Simulation summary

[DFT (r2SCAN)] PtAu3 (Pmmm, #47): volume of the unit cell (4 atoms) = 67.61 Å³, volume per atom = 16.90 Å³
[DFT (r2SCAN)] ZrTiSe2 (P-6m2): volume of the unit cell (4 atoms) = 74.60 Å³